compound, symmetry, method, colour parameter L*, a* coordinate in CIELAB color space, b* value, chroma (C*ab)
YAg3Zn, P21/m, r2SCAN meta-GGA, 88, -1, 5, 5
BNi₄Tb, "P6/mmm, #191", r2SCAN meta-GGA, 83, 0.00, 4, 4
Ru3Sn7, Im-3m, r2SCAN meta-GGA, 73, -4, -7, 8
PSc₅Te₄, "R3̄m, #166", r2SCAN meta-GGA, 56, -3, -7, 8
AgPd₂Pt₃, "P4/mmm, #123", r2SCAN meta-GGA, 88, 1, 4, 5
Co₅Sc, "F4̄3m, #216", r2SCAN meta-GGA, 82, 3, 0.00, 3
Al₂CuGaHf₃Rh₂, "Amm2, #38", r2SCAN meta-GGA, 79, 1, 1, 1
In2Al, C2/c, r2SCAN meta-GGA, 96, 0.00, 0.00, 0.00